Computed values

r2SCAN+rVV10 gives Ca(111) on Ti2O3(0001) a work of separation of 2.28 J/m², a shortest distance across of 2.20 Å and a contact potential of -0.736 eV.

DFT (r2SCAN) predicts that Au2 Pt1 Sc1 [I4/mmm, no. 139] has a resistivity times mean free path along worst axis of 16.0 ×10⁻¹⁶ Ω m².